{"compound": "Sr2AsH", "space_group": "R-3m, no. 166", "method": "G₀W₀@r2SCAN (with r2SCAN's spin-orbit coupling added)", "theoretical minimum direct band gap (G0W0+SOC) [eV]": 2.43, "theoretical minimum direct gap minus fundamental gap from G0W0 with spin-orbit coupling [eV]": 0.20}
{"compound": "PbBi2Se4", "space_group": "R-3m", "method": "G₀W₀@r2SCAN (with r2SCAN's spin-orbit coupling added)", "theoretical minimum direct band gap (G0W0+SOC) [eV]": 0.30, "theoretical minimum direct gap minus fundamental gap from G0W0 with spin-orbit coupling [eV]": 0.00}